Computed values

Compound  Space group  Theory  Remark  Result
Mo2CuRh  Pmm2  GGA-PBEsol  -  cell volume V 55.32 Å³; number of formula units Z 1
BaO$_{13}$S$_{4}$  C2/c  r²SCAN  -  volume of the conventional unit cell 1051 Å³; number of formula units Z 4; volume per atom 14.60 Å³
C$_{4}$H$_{4}$CuN$_{3}$O$_{3}$  Pnma  r2SCAN+rVV10  -  unit cell volume 600.6 Å³; number of formula units Z 4
Al$_{3}$BCo$_{6}$Y$_{2}$  P$\bar{6}$m2  MACE-MPA-0 (machine-learned potential)  -  cell volume V (Z = 1) 167.1 Å³
Ga4AlAsPSb3  P1  PET-MAD-S 1.6+D3(BJ) (machine-learned potential)  -  volume of the unit cell 253.5 Å³; number of formula units Z 1; volume per atom 25.35 Å³
Mg$_{2}$Pt$_{5}$Si$_{2}$Zn  P4/mbm  r²SCAN  -  volume of the unit cell 307.8 Å³; number of formula units Z 2
FeZn$_{3}$Zr$_{2}$  P6$_{3}$/mmc  GGA-PBEsol  -  cell volume V (12 atoms) 184.6 Å³
Ti2Si3  Pmmn  r²SCAN  -  unit cell volume (10 atoms) 144.3 Å³
N$_{4}$Sc$_{4}$Zr  C2/m  r²SCAN  -  conventional cell volume (54 atoms) 698.8 Å³
CdCsSb  P6$_{3}$/mmc  MACE-MPA-0+D3(BJ) (machine-learned potential)  -  cell volume V 238.3 Å³; number of formula units Z 2
BeMn$_{2}$O$_{4}$  P2$_{1}$/c  r2SCAN+U  -  cell volume V (Z = 4) 265.2 Å³; volume per atom 9.470 Å³
Ba3Ga4O9  P-1  r2SCAN+rVV10  -  cell volume (32 atoms) 528.3 Å³; volume per atom 16.51 Å³
CdSe$_{2}$Te$_{3}$Zn$_{4}$  R3m  HSE  -  unit cell volume (hexagonal axes) 833.3 Å³; number of formula units Z 3
stannite-type copper magnesium tin selenide  -  r2SCAN+rVV10  -  unit cell volume 379.0 Å³; number of atoms in the cell 16
N$_{3}$O$_{37}$W$_{15}$  C2/m  r²SCAN  -  unit-cell volume (110 atoms) 1474 Å³
Li$_{3}$AlN$_{2}$ (lithium aluminum nitride)  Ia$\bar{3}$  r²SCAN  -  unit cell volume (Z = 16) 837.1 Å³; volume per atom 8.720 Å³
SbSc$_{2}$Se  R$\bar{3}$m  DFT-LDA  -  volume of the unit cell (hexagonal axes) 258.4 Å³; number of formula units Z 3; volume per atom 21.53 Å³
Ge$_{4}$S$_{7}$Se  P3m1  PET-OMAD-S+D3(BJ) (machine-learned potential)  -  volume of the unit cell (12 atoms) 221.4 Å³
Ca$_{8}$N$_{2}$P$_{2}$SeTe  Amm2  MACE-MPA-0 (machine-learned potential)  -  unit-cell volume 662.4 Å³; number of formula units Z 2
B$_{3}$CrNi$_{2}$  Cmcm  GGA-PBE  -  volume of the unit cell (Z = 4) 196.8 Å³
Nb$_{2}$Sn$_{3}$Te$_{10}$  P$\bar{3}$m1  r2SCAN+rVV10  -  cell volume (Z = 1) 457.7 Å³
S$_{3}$SeTiV  P3m1  DFT-LDA  doubtful  unit cell volume (Z = 1) 102.0 Å³
Al$_{2}$GaNP$_{2}$  Cm  GGA-PBEsol  -  volume of the conventional unit cell (12 atoms) 197.8 Å³; volume per atom 16.48 Å³
OSc$_{4}$  Cmm2  r²SCAN  -  unit cell volume (20 atoms) 387.6 Å³; volume per atom 19.38 Å³
ReTi$_{2}$  I4/mmm  GGA-PBEsol  -  unit-cell volume 92.76 Å³; number of atoms in the cell 6; volume per atom 15.46 Å³
HfNi$_{4}$S$_{4}$  I$\bar{4}$2m  PET-OMat-S (machine-learned potential)  -  unit cell volume 301.1 Å³; number of atoms in the cell 18
Cu$_{2}$LiY$_{3}$  P4/mmm  GGA-PBEsol  -  cell volume (6 atoms) 129.5 Å³
TiW2NbS8  P3m1  PBE+D3(BJ)  -  conventional cell volume (Z = 1) 214.5 Å³
1T-PtSe2  P-3m1  optB88-vdW  doubtful: it relaxed to a cell whose proportions differ from the given one's by over 8%  volume of the conventional unit cell 66.15 Å³; number of formula units Z 1; volume per atom 22.05 Å³
AlZnCl₄  P1̄, no. 2  SevenNet-l3i5+D3(BJ) (machine-learned potential)  -  unit cell volume 322.0 Å³; number of formula units Z 2
ZrCoNi2P  Pmm2  r2SCAN+rVV10  -  unit cell volume (Z = 12) 778.2 Å³
Br$_{4}$LiMn  P2$_{1}$/c  r2SCAN+U  -  unit cell volume (Z = 2) 309.2 Å³